Task: estimate the PBEsol result for NaCl-type tin monophosphide (SnP).
Answer: direction-averaged CLTE at 300 K 14.88 ppm/°C, average Grüneisen parameter at 300 K 1.973, isobaric heat capacity C_p at T = 300 K 49.14 J/(mol K) and entropy at 298.15 K 70.30 J/(mol K)

Q: What does r2SCAN give for ZrCuSiAs-type LaMnAsO?
A: The molar heat capacity at constant volume at 50 K is 24.4 J/(mol K), the molar heat capacity at constant volume at 100 K is 55.2 J/(mol K), the molar heat capacity at constant volume at 200 K is 81.6 J/(mol K), the molar heat capacity at constant volume at 298 K is 90.4 J/(mol K), the molar heat capacity at constant volume at 600 K is 97.2 J/(mol K) and the molar heat capacity at constant volume at 1000 K is 98.8 J/(mol K).

Q: What does PBEsol+DMFT give for Al3 Co1 (space group Cmcm)?
A: The Sommerfeld parameter γ is 5.268 mJ/(mol K²).

Q: What does r2SCAN+rVV10 give for RbOs2O8 (space group P-1)?
A: The energy above hull (E_hull) is 4 meV atom⁻¹, the E_coh per atom is 4.94 eV/atom, the DOS at E_F is 0.37 per eV per atom, the bare electronic specific heat coefficient γ is 9.5 mJ/(mol K²), the crystallographic density D_x is 5.53 g/cm^3 and the spin-orbit-corrected formation energy per atom is -1.228 eV/atom.

Task: estimate the r2SCAN result for Li1 Na1 Nb2 O4 (space group P-3m1).
Answer: entropy of lattice vibrations at 50 K 2.4 J/(mol K), entropy of lattice vibrations at 100 K 17.6 J/(mol K), entropy of lattice vibrations at 200 K 69.6 J/(mol K), entropy of lattice vibrations at 298 K 123.2 J/(mol K), entropy of lattice vibrations at 600 K 242.4 J/(mol K) and entropy of lattice vibrations at 1000 K 340.0 J/(mol K)

Task: estimate the r2SCAN result for Ba1 Sn1 Zn1 (space group P-6m2).
Answer: energy above hull (E_hull) 13 meV atom⁻¹, E_coh per atom 2.88 eV/atom, DOS at E_F 0.29 per eV per atom, bare electronic specific heat coefficient γ 2.07 mJ/(mol K²), crystallographic density D_x 5.61 g/cm^3 and spin-orbit-corrected formation energy per atom -0.625 eV/atom

Task: estimate the r2SCAN result for Pd12 Sb1 Sn3 (space group P4/mmm).
Answer: energy above hull (E_hull) 11 meV atom⁻¹, E_coh per atom 4.32 eV/atom, DOS at E_F 0.21 per eV per atom, bare electronic specific heat coefficient γ 8.0 mJ/(mol K²), crystallographic density D_x 11.34 g/cm^3 and spin-orbit-corrected formation energy per atom -0.465 eV/atom

Q: What does r2SCAN+rVV10 give for Hf0.41Al0.39Si0.2O0.81N0.66 glass (remark: a learned potential made the glass)?
A: The S_vib(300 K) is 1.92 k_B per atom and the zero-point vibrational energy (ZPVE) is 84.8 meV atom⁻¹.

Task: estimate the r2SCAN result for Ru3 Ta2 V1 (space group Cmmm).
Answer: energy above hull (E_hull) 99 meV atom⁻¹, E_coh per atom 6.89 eV/atom, DOS at E_F 0.89 per eV per atom, bare electronic specific heat coefficient γ 12.54 mJ/(mol K²), crystallographic density D_x 13.21 g/cm^3 and spin-orbit-corrected formation energy per atom -0.313 eV/atom

Q: What does r2SCAN give for zinc selenide (ZnSe) (space group R3m)?
A: The entropy of lattice vibrations at 50 K is 9.6 J/(mol K), the entropy of lattice vibrations at 100 K is 26.6 J/(mol K), the entropy of lattice vibrations at 200 K is 54.2 J/(mol K), the entropy of lattice vibrations at 298 K is 72.6 J/(mol K), the entropy of lattice vibrations at 600 K is 106.4 J/(mol K) and the entropy of lattice vibrations at 1000 K is 131.8 J/(mol K).
Experiment gives ZnSe (F-43m) a standard entropy of 16.8 cal/(mol K) (298 K).

Task: estimate the r2SCAN result for Cu2In2SiS6 (space group Cc).
Answer: entropy of lattice vibrations at 50 K 48 J/(mol K), entropy of lattice vibrations at 100 K 129 J/(mol K), entropy of lattice vibrations at 200 K 258 J/(mol K), entropy of lattice vibrations at 298 K 351 J/(mol K), entropy of lattice vibrations at 600 K 531 J/(mol K) and entropy of lattice vibrations at 1000 K 669 J/(mol K)

Q: What does r2SCAN+rVV10 give for Ce3 In1 Na3 S8 (space group R-3m)?
A: The energy above hull (E_hull) is 54 meV atom⁻¹, the E_coh per atom is 4.69 eV/atom, the DOS at E_F is 0.99 per eV per atom, the bare electronic specific heat coefficient γ is 35.0 mJ/(mol K²) and the crystallographic density D_x is 3.86 g/cm^3.